Compound & Symmetry & Functional & Remark & Result \\
\hline
Bi2MgSe4 & Imma & r²SCAN & - & unit cell volume (Z = 4) 765.0 Å³; volume per atom 27.32 Å³ \\
cubic BAs & F-43m & GGA-PBE & - & unit cell volume (8 atoms) 111.2 Å³ \\
BaCrO$_4$ & Cmcm & r²SCAN & - & conventional cell volume 430.3 Å³; number of atoms in the cell 24 \\
Sr$_2$CaAl & P4mm & r²SCAN & - & unit cell volume 159.0 Å³; number of formula units Z 1 \\
Na3BiO3 & I-43m & r²SCAN & - & volume of the conventional unit cell 886.5 Å³; number of atoms in the cell 56; volume per atom 15.83 Å³ \\
corundum-type In$_2$O$_3$ & R$\bar{3}$c & PET-OMAD-S (machine-learned potential) & - & unit-cell volume (hexagonal axes, 30 atoms) 383.5 Å³; volume per atom 12.78 Å³ \\
RbKZrCl6 & I-4 & HSE & - & unit cell volume 556.5 Å³; number of atoms in the cell 18 \\
Lu$_2$ZnPtO$_6$ & P2$_1$/c & r²SCAN & - & conventional cell volume 225.2 Å³; number of atoms in the cell 20 \\
BaCuScTe$_3$ & Cmcm & r2SCAN+rVV10 & - & volume of the unit cell (Z = 4) 696.0 Å³ \\
Sb3AlPAs3 & R3m & TM & doubtful: it relaxed to a cell whose proportions differ from the given one's by over 8% & unit-cell volume (hexagonal axes) 745.6 Å³; number of formula units Z 3 \\
ThZn4 & I4/mmm & r²SCAN & - & volume of the conventional unit cell 184.8 Å³; number of formula units Z 2; volume per atom 18.48 Å³ \\
Rb$_2$Tl$_2$V$_2$O$_7$ & P$\bar{3}$m1 & r²SCAN & - & volume of the conventional unit cell (Z = 1) 243.9 Å³ \\
Pd3PtAu2In6 & Immm & PET-OMat-S (machine-learned potential) & - & cell volume V (24 atoms) 455.6 Å³ \\
Ti$_6$PdCd & Pm$\bar{3}$ & GGA-PBEsol & - & unit cell volume 130.0 Å³; number of atoms in the cell 8; volume per atom 16.25 Å³ \\
NaClF$_2$ & P3$_1$21 & r²SCAN & - & conventional cell volume 193.4 Å³; number of atoms in the cell 12; volume per atom 16.12 Å³ \\
Lu$_2$CuAl$_3$ & Cm & HSE & - & volume of the conventional unit cell 233.9 Å³; number of formula units Z 2 \\